Computed values

According to DFT-r2SCAN, Ti$_2$Mn$_2$Ir$_2$GaSi in P$\bar{4}$m2, no. 115 has a volume of 13.2 A^3/atom. At the r²SCAN+rVV10 level, SmAsTe in Pnma, no. 62 (remark: 4f levels left out) shows a calculated minimum direct energy gap of 0.31 eV, a calculated SOC-corrected band gap of 0.23 eV and a calculated lowest direct bandgap including spin-orbit interaction of 0.27 eV. According to r²SCAN+rVV10, RbLa$_2$Cl$_6$ in C2/c, no. 15 has a magnetic moment of 0.00 Bohr magnetons per atom. According to r²SCAN+rVV10, Rb$_2$LiYbCl$_6$ in Fm$\bar{3}$m, no. 225 has a CBM effective mass of 30.00 m_0. At the DFT-r2SCAN level, InMo3Se3 in P63/m shows a K$_0$ of 40 GPa. At the PET-OMat-S (machine-learned potential) level, Mg$_2$La$_3$Sn in Cmmm, no. 65 shows a lowest zone-center optical phonon frequency (negative if imaginary) of 33.26 1/cm. According to HISS, Cu$_3$Au$_2$Sn in C2, no. 5 has a volume of 15.5 A^3/atom. According to DFT-HSE06, CsRb$_2$Au$_3$As$_2$ in R$\bar{3}$m, no. 166 has a calculated E$_g$ of 1.83 eV. At the DFT-r2SCAN level, Au diffusing interstitially in zinc-blende gallium phosphide (singly positive) shows a migration barrier in all three dimensions of 0.51 eV. At the DFT-r2SCAN level, ZrGa in Cmcm shows a bare conduction-electron plasma energy E$_p$ of 4.06 eV, a minimum principal-axis bare plasma energy ħω_p,min of 2.89 eV, an energy of the lowest plasmon mode of 15.73 eV, an α$_s$ (opaque sample) of 50 %, a T$_{vis}$ of a 10 nm film of 35 % and a hyperbolic window width of 0.00 eV. At the Boltzmann equation in r²SCAN+U level, SrV$_4$O$_9$ in P4/n, no. 85 (remark: without scattering by spins) shows a κ$_{lat}$ anisotropy ratio (max/min) at 300 K from BTE calculations using r2SCAN with a Hubbard U correction of 2.52, a r2SCAN+U BTE phonon thermal conductivity κ$_{ph}$ in the direction of poorest heat conduction at 300 K of 3.48 W/m·K and a r2SCAN+U direction-averaged lattice thermal conductivity κ$_L$ at 300 K of 7.00 W/m·K. At the DFT (LDA) level, Sc$_6$AsN$_5$ in P31m, no. 157 (remark: doubtful: it relaxed to a cell whose proportions differ from the given one's by over 8%) shows an orientationally averaged effective hole mass (harmonic average) of 0.670 m_0.